According to r2SCAN meta-GGA, BaZnGa (C2/m) has a lightness in the CIE L*a*b* color space of 74, a color coordinate a* of -1, a b* of 1 and a C* of 1.